Calculated properties

Task: estimate the r2SCAN result for VGdC$_{2}$ (space group No. 194).
Answer: total spin moment 6.95 μB per formula unit

Task: estimate the r2SCAN result for Ag$_{3}$F$_{4}$ (space group No. 176).
Answer: magnetic moment per formula unit 1.00 μB

Task: estimate the PBEsol result for Mn$_{2}$VH$_{2}$ (space group No. 164).
Answer: magnetic moment 0.00 μB/formula unit

Q: What does r2SCAN+rVV10 give for SrSb2P (space group C2/m)?
A: The M$_{tot}$ per f.u. is 0.00 μ_B.